Computed values

Mn13Pt6Sb13 (R3), elements: metals | DFT-r2SCAN (remark: another defect is cheaper) | energy of the cheapest swap of two unlike atoms: 1.16 eV
barium digermanide (P4332, #212), elements: metals | DFT-r2SCAN | energy of the cheapest swap of two unlike atoms: 3.37 eV